We ran r2SCAN on La5Ru3Al2 (space group I213) and found that its free-carrier plasma energy without interband screening is 1.93 eV, its lowest plasmon frequency is 11.95 eV, its solar absorptance of an opaque sample is 43 %, its visible transmittance T_vis at a film thickness of 10 nm is 16 % and its mean imaginary part of the interband dielectric function from 800 to 2500 nm is 35.
We ran r2SCAN on MnCr5 (space group Cmmm) and found that its saturation magnetic polarisation J_s is 0.14 T and its spin polarization of the density of states at the Fermi level is 69 %.
When the (111) surface of Rb2PdF6 (space group Fm-3m) (19.8 Å film) is calculated with PBEsol, the E_vac − E_CBM is 4.63 eV.
When C14H16N6O4 (space group P21) is calculated with HSE06, the computed E_g (direct) is 4.90 eV and the bandgap calculated with spin–orbit coupling (SOC) is 4.81 eV.
When TiZr2HfS2O6 (space group C2) is calculated with GW (G₀W₀@r2SCAN), the computed band gap E_g is 2.89 eV.
When Mo2Co3Si4 (space group Imm2) (+3.6% biaxial strain in the (001) plane, other dimensions held) is calculated with r2SCAN (remark: doubtful), the strain energy is 47.10 meV/atom.
When Hf2SSe3 (space group P-1) is calculated with rev-vdW-DF2 (remark: doubtful: it includes the strain energy of another functional's geometry), the E_form is -1.46 eV per atom.
We ran r2SCAN+rVV10 on Y6RuBi2 (space group P-62m) and found that its magnetization M is 0.31 μ_B/atom.
When CuLi2O2 (space group Immm) is calculated with r2SCAN, the computed band gap E_g is 1.31 eV.
When AuGaO2 (space group P63/mmc) (at 600 K) is calculated with r2SCAN, the 50% quantile of the κ_L-weighted phonon frequency distribution is 76 cm-1 and the 90% quantile of the κ_L-weighted phonon frequency distribution is 226 cm-1.
When an oxygen interstitial (O_i) in InSeO4H (space group P-1) is calculated with DD-RSH-CAM (remark: further charges may be stable), the (2−/0) thermodynamic transition level above the valence band edge is 5.10 eV and the (2−/0) thermodynamic transition level below the conduction band edge is 1.79 eV.
When LiF3 (space group R-3m) is calculated with DD-r2SCANH, the computed band gap E_g is 7.16 eV.